With G₀W₀@r²SCAN, we obtain for Ca4F7 (space group Immm, No. 71) a theoretical minimum direct gap minus fundamental gap from G0W0, excluding exciton binding of 0.00 eV. Calculations on MgAl2TiO6 (space group R3, No. 146) with G₀W₀@r²SCAN yield a theoretical minimum direct gap minus fundamental gap from G0W0, excluding exciton binding of 0.05 eV. With G₀W₀@r²SCAN, we obtain for LuYTaVO8 (space group I-4, No. 82) a theoretical minimum direct gap minus fundamental gap from G0W0, excluding exciton binding of 0.00 eV. Calculations on BeMoO4 (space group I-4, No. 82) with G₀W₀@r²SCAN yield a theoretical minimum direct gap minus fundamental gap from G0W0, excluding exciton binding of 0.16 eV.